Simulation summary

DFT-PBEsol run on rhombohedral SnHg3SeTe3 (space group #160) finished: unit cell volume (hexagonal axes) = 642.4 Å³, number of formula units Z = 3
DFT-PBE run on tetragonal SnGeTe2 (space group #123) finished: unit cell volume = 119.8 Å³, number of formula units Z = 1